Q: What does DFT (r2SCAN) give for TlTbP2Se6 (P21)?
A: The NLO coefficient d_powder is 20.5 pm/V, the d_max for E(2ω) ∥ E(ω) is 39.5 pm/V and the Miller coefficient is 0.074 pm/V.

Q: What does hybrid DFT (HSE06) give for ε-Bi₂O₃ (-3.6% biaxial strain in (001), no Poisson relaxation)?
A: The calculated E_g (direct) is 2.948 eV.
In the lab, unstrained Bi2O3 (β, tetragonal, P-421c) shows a band gap of 2.58 eV.

Q: What does DFT (r2SCAN) give for Mg₂VN₃ (Cmc2₁)?
A: The volume per atom is 12 A^3/atom.

Task: estimate the hybrid DFT (HSE06) result for CsVSbI₆ (P312).
Answer: maximum absolute site-projected moment within V spheres 2.69 μB

Task: estimate the DFT (r2SCAN) result for Sr2In2O5 (C2/m).
Answer: largest phonon frequency in the Brillouin zone 606 cm⁻¹, highest long-wavelength LO phonon frequency ω_LO 606 cm⁻¹, average phonon frequency 274 cm⁻¹, Debye characteristic temperature from the first moment of the phonon spectrum 527 K, width of the widest forbidden frequency range between phonon bands 0 cm⁻¹ and phonon zero-point energy E_ZP 51.0 meV per atom

Task: estimate the r²SCAN+rVV10 result for K₃Sm₂TbSe₆ (C2/m).
Answer: CBM effective mass 0.52 m0

Q: What does DFT (r2SCAN) give for MoFe₃Au₃ZnSn (P4mm)?
A: The decomposition energy ΔE_d (compound minus competing phases) is 62 meV per atom.

Q: What does r²SCAN, calibrated give for MgFeGe₂O₆ (C2/c)?
A: The ⁵⁷Fe Mössbauer isomer shift δ is 1.08 mm/s.

Q: What does r²SCAN+U give for CsTlUCl₆ (P3̄1c)?
A: The calculated energy gap is 1.8 eV.

Task: estimate the r²SCAN+rVV10 result for KPSe₂S (Immm).
Answer: electric field gradient (EFG) V_zz at selenium nuclei 47.4 ×10²¹ V/m², (V_xx − V_yy)/V_zz at the Se site 0.10, electric field gradient (EFG) V_zz at sulfur nuclei -20.3 ×10²¹ V/m², (V_xx − V_yy)/V_zz at the S site 0.59, S quadrupolar coupling constant C_Q (absolute value) 34.1 MHz and highest S NQR frequency 18.0 MHz

Q: What does DFT (r2SCAN) give for Ca₂ZrTiGe₂O₁₀ (P1̄)?
A: The electron effective mass along [100] is 1.9 m0 and the m_e* at 12° from c is 12 m0.

Task: estimate the DFT (r2SCAN) result for Gd₃AsO₇ (Pnma).
Answer: shear modulus 77 GPa and Young's modulus of elasticity 195 GPa